compound; symmetry; method; RPA formation energy of the compound per Bi atom [eV]
Ti5Bi4 intermetallic; I4/m, no. 87; derived from the RPA on formation and cohesion (on r2SCAN's orbitals); -0.43